{"compound": "Co1 O2 Sr2 Te2 Zn1", "space_group": "P3m1, No. 156", "method": "r²SCAN", "unit cell volume (Z = 1) [Å³]": 185.7}